When Sr2PbGe3Sb3As (Cm) is calculated with DFT-r2SCAN, the mass density is 5.847 g/cm³, the avg. NN distance rNN is 2.842 Å, the length of lattice vector a is 18.60 Å, the lattice constant b is 4.301 Å, the lattice parameter c is 7.458 Å and the cell angle beta (conventional cell) is 97.89 degrees.

When YSc2InN4 (yttrium scandium indium nitride) (Pmm2) is calculated with DFT-PBEsol, the lowest optical-branch frequency at the BZ center (negative for an imaginary mode) is 103.2 cm-1.

We ran r2SCAN+rVV10 on C15H16N4O (P-1) and found that its shortest H–N bond length is 1.03 Å, its shortest C–H bond length is 1.08 Å, its shortest C–O bond length is 1.24 Å, its shortest C–N bond length is 1.31 Å, its distance between nearest nitrogen atoms is 1.34 Å and its distance between nearest carbon atoms is 1.39 Å.

When Mg2Cd2Zn2Te5S (C2) is calculated with DFT-PBEsol, the polycrystalline shear wave velocity is 1.790 km/s and the Debye temperature from elastic constants is 193.0 K.

When Ba4CoTi2O10 (barium cobalt titanium oxide) (Cmce) is calculated with r2SCAN+U shifted to the HSE06 gap, the threshold energy for direct absorption of 1 per micrometer is 3.25 eV, the computed offset of the absorption onset above the band gap is 0.13 eV, the threshold energy for direct absorption of 10 per micrometer is 3.71 eV, the α at 589 nm (direct transitions only) is 0.00 per μm and the ideal solar cell efficiency for a 0.5 μm thick absorber with direct absorption only is 2.3 %.

When the Mg(0001) (P6_3/mmc)/NdPt2(111) (Fd-3m) interface is calculated with r2SCAN+rVV10, the ideal work of separation (W_sep) is 2.36 J m-2, the minimum interfacial distance is 2.69 Å and the work function difference (film minus the substrate) is -0.124 eV.

We ran DFT-r2SCAN on H(N) in Al6C3N2 (R-3m) (1 in 8) (remark: doubtful: the result may have an error that comes from the set-up or the analysis) and found that its ⟨dNN⟩ (dopant site, 4-fold coordination) is 1.983 Å.

We ran DFT-HSE06 on CdHgZn2S4 (cadmium mercury zinc sulfide) (Fmm2) and found that its relative energy vs. I-4 ordering is 10.06 meV per atom.

When intermetallic MgV2Pd8 (C2/m) is calculated with DFT-r2SCAN, the Drude plasma frequency is 2.20 eV, the root-mean-square Fermi velocity is 1.91 ×10⁵ m/s, the interconnect figure of merit ρλ is 21.5 ×10⁻¹⁶ Ω m², the lowest Drude plasma frequency is 2.09 eV, the maximum plasma energy ħω_p is 2.33 eV and the resistivity–mean free path product along the best axis is 18.9 ×10⁻¹⁶ Ω m².

We ran DFT-r2SCAN on V(Si)-V(Si) in 4H-carborundum (remark: v_Si–v_Si(-4) can rearrange into a lower defect; v_Si–v_Si(-4) may not be converged; v_Si can rearrange into a lower defect) and found that its E_bind ((V(Si)–V(Si))′′′′ from V(Si)′′ + V(Si)′′, positive if bound) is -1.39 eV.

When CaPd5Si (calcium palladium silicide) (P4/mmm) is calculated with DFT-r2SCAN, the interband imaginary permittivity ε″ at 0.5 eV is 11, the interband imaginary permittivity ε″ at 0.75 eV is 25, the interband imaginary permittivity ε″ at 1 eV is 27, the interband imaginary permittivity ε″ at 1.25 eV is 25, the interband imaginary permittivity ε″ at 1.5 eV is 21 and the interband imaginary permittivity ε″ at 2 eV is 21.

When Ba2CeMnO5 (barium cerium manganese oxide) (Cmc2_1) is calculated with r2SCAN+U, the mass density is 6.11 g/cm³ and the energy relative to the most stable decomposition products is 60 meV per atom.

We ran DFT-r2SCAN on intermetallic V2MoCr8 (C2/m) and found that its Drude plasma frequency is 3.88 eV, its root-mean-square Fermi velocity is 3.97 ×10⁵ m/s, its interconnect figure of merit ρλ is 14.2 ×10⁻¹⁶ Ω m², its lowest Drude plasma frequency is 2.86 eV, its maximum plasma energy ħω_p is 5.17 eV and its resistivity–mean free path product along the best axis is 7.65 ×10⁻¹⁶ Ω m².

We ran PBEsol+SOC on Sc4Sn2CN (P-3m1) and found that its energy below which phonons contribute half of the electrical resistivity at 77 K is 12 meV.

We ran r2SCAN+U on Fr2NaTiF6 (francium sodium titanium fluoride) (C2/m) and found that its hull distance is 0.0 meV per atom, its mass density is 5.73 g/cm³ and its E_form (SOC) is -3.324 eV per atom.

When La5GeS5 (C2/m) is calculated with r2SCAN+rVV10, the DOS-weighted average of E − EF over occupied Ge 4p states is -1.44 eV, the 3p orbital population per S atom (occupied states) is 4.6 and the DOS-weighted average of E − EF over occupied S 3p states is -3.72 eV.

When NaCu4O(PO4)2Cl (P2_1/c) is calculated with r2SCAN+U, the atomic volume is 12.4 A^3/atom.

When amorphous Si0.46N0.19H0.35 (density 1.956 g/cm³) is calculated with r2SCAN with HSE06's shift (remark: a learned potential made the glass; this method failed a lab check: refractive index), the refractive index (633 nm) is 2.620.

We ran r2SCAN+U+rVV10 on YFeAsO6 (P-1) and found that its formation energy is -2.22 eV per atom.

We ran DFT-HSE06 on C9H15CoNO7P2 (Cc) and found that its computed direct gap Eg^dir is 5.07 eV.

We ran r2SCAN+rVV10 shifted to the HSE06 gap on Pb2CdSnCl8 (lead cadmium tin chloride) (P2/m) and found that its long-wavelength limit of the optical refractive index n∞ is 2.03, its electronic contribution to the dielectric constant is 4.13, its refractive index at a wavelength of 589 nm is 2.11, its long-wavelength birefringence is 0.041, its birefringence at a wavelength of 589 nm is 0.037 and its νd is 18.

We ran r2SCAN+SOC on Ba2MgBi2 (Ibam) (remark: The undoped crystal's own electrons and holes change the coefficient by 10 μV/K or more up to 10¹⁸ per cm³ at 600 K and up to 10¹⁹ at 900 K, and the second set's often at heavier doping and lower temperature too. Those values hang on the gap, and on giving electrons and holes the same relaxation time. r2SCAN usually makes a gap too narrow. HSE06 gives these bands a gap of 0.51 eV) and found that its c-axis electrical conductivity per relaxation time σ/τ of the undoped material at 300 K is 0.00069 ×10¹⁸ per Ω m s, its c-axis electrical conductivity per relaxation time σ/τ of the undoped material at 600 K is 0.096 ×10¹⁸ per Ω m s and its c-axis electrical conductivity per relaxation time σ/τ of the undoped material at 900 K is 0.68 ×10¹⁸ per Ω m s.

When SrRhTeO6 (P-31c) is calculated with DFT-r2SCAN, the shortest Te–O bond length is 1.94 Å, the shortest Rh–O bond length is 1.99 Å and the shortest Sr–O bond length is 2.53 Å.

When tetragonal tungsten bronze Ba3ZrNb4O15 is calculated with DFT-r2SCAN, the hull distance is 30 meV per atom, the atomisation energy per atom is 6.69 eV per atom and the mass density is 5.67 g/cm³.